{"compound": "cubic CsPbBr3 (110) on top of ScAlN2 (110) [wurtzite (10-10)], coincidence cell 2", "method": "r²SCAN+rVV10 with HSE06 band edges", "Ev(CsPbBr3) - Ev(ScAlN2) [eV]": 1.45, "Ec(CsPbBr3) - Ec(ScAlN2) [eV]": -1.74}
{"compound": "Sc3CaSe4", "space_group": "Cmmm", "method": "DFT (r2SCAN)", "G [GPa]": 45.3, "Young's modulus (Y) [GPa]": 114, "Poisson ratio (ν)": 0.25, "theoretical density [g cm⁻³]": 4.73, "K [GPa]": 77.2, "universal anisotropy index A^U": 1.2}
{"compound": "BeMn4Se2Te3", "space_group": "Cm", "system": "on the lattice of BeCd4Se2Te3", "method": "SevenNet-l3i5 (machine-learned potential)", "remark": "without LO-TO splitting", "maximum zone-center phonon frequency (no LO-TO splitting) [cm-1]": 372}
{"compound": "Fm-3m Al(111) on P63mc ZnS(0001)A [4H polytype]", "method": "r²SCAN+rVV10 with HSE06 band edges", "remark": "this method failed a lab check: a barrier's change between two metals on one substrate", "electron barrier height [eV]": 1.51, "hole barrier height [eV]": 1.93, "experiment": "Al on ZnS: Schottky barrier for electrons 0.8 eV (300 K)"}
{"compound": "SrAl2As2", "space_group": "P63/mmc", "system": "(11-20) surface, 4.0 Å film", "method": "vdW-DF2", "E_vac − E_CBM [eV]": 3.0}
{"compound": "Pd4GeP", "space_group": "Pnma", "method": "DFT (r2SCAN)", "average partial charge on palladium by Bader partitioning [e]": -0.09, "average partial charge on germanium by Bader partitioning [e]": 0.41, "average partial charge on phosphorus by Bader partitioning [e]": -0.04}
{"compound": "K3ErSi3O10H2", "space_group": "Pnma", "system": "erbium-on-potassium antisite (ErK), 4c site (0.13, 0.25, 0.08), most favorable growth conditions for this defect", "method": "r²SCAN with HSE06 band edges", "remark": "further charges may be stable", "energy of formation for net charge +2 with the electron chemical potential at the VBM [eV]": -3.47, "energy of formation for net charge +1 with the electron chemical potential at the VBM [eV]": 1.78, "energy of formation for net charge 0 with the electron chemical potential at the VBM [eV]": 7.96}
{"compound": "Ca2As", "space_group": "I4/mmm", "method": "r²SCAN + spin-orbit coupling", "remark": "The undoped crystal's own electrons and holes change the coefficient by 10 μV/K or more up to 10²¹ per cm³ at 300 K, up to 10²¹ at 600 K and up to 10²¹ at 900 K, and the second set's often at heavier doping and lower temperature too. Those values, of which some even have their sign reversed, hang on the overlap, and on giving electrons and holes the same relaxation time. r2SCAN can close a real gap. HSE06 gives these bands a gap of 0.39 eV", "S (undoped, 300 K) [uV/K]": -16, "S (undoped, 600 K) [uV/K]": -25, "S (undoped, 900 K) [uV/K]": -34}
{"compound": "SnNiZr half-Heusler", "system": "boron substituting for tin (BSn)", "method": "r²SCAN with HSE06 band edges", "trap level Et − Ev (0/−) [eV]": 0.03, "trap depth Ec − Et (0/−) [eV]": 0.55}
{"compound": "orthorhombic PbCsCl3", "space_group": "Pnma", "method": "r²SCAN+rVV10 shifted to the HSE06 gap", "n(0)": 1.91, "high-frequency dielectric constant": 3.63, "optical constant n at 589 nm": 1.98, "birefringence in the long-wavelength limit": 0.023, "refractive-index anisotropy at 589 nm": 0.031, "V-number": 14}
{"compound": "Cu3PSe4", "space_group": "I-42m", "system": "(1 0 1) slab", "method": "DFT (r2SCAN)", "surface energy σ [J/m2]": 0.3}
{"compound": "AlV2Ti", "space_group": "F-43m", "method": "DFT (r2SCAN)", "Curie temperature [K]": 1290, "T_MFA [K]": 1640, "magnon bandwidth W [meV]": 712}
{"compound": "MnMgBaTe3", "space_group": "Cmcm", "system": "300 K", "method": "r²SCAN+rVV10", "κL along a in a single 100 nm grain [W/m·K]": 1.2, "b-axis lattice thermal conductivity of a single 100 nm grain [W/m·K]": 0.76, "c-axis lattice thermal conductivity of a single 100 nm grain [W/m·K]": 0.63}
{"compound": "In (101) on a SrO-terminated SrTiO3 (001) substrate", "method": "r²SCAN+rVV10", "remark": "this method failed a lab check: a work of adhesion's change between two substrates", "separation work [J/m2]": 0.65, "metal–substrate work of adhesion Wa (not exceeding 2σ_metal) [J/m2]": 0.65, "equilibrium wetting angle θeq [deg]": 75}
{"compound": "Co3FeZr2", "space_group": "P63/mmc", "method": "DFT (r2SCAN)", "d ln μ/d ln V of the magnetic moment μ": 1.45, "K [GPa]": 150}
{"compound": "AlB2-type GdB2", "system": "(11-20) slab, 8.2 Å slab", "method": "PBEsol+U", "N(E) within ~0.2 eV of EF [states/eV per atom]": 0.422, "spin polarization near the Fermi level [%]": -20.35, "maximum local spin moment [Bohr magnetons]": 6.948}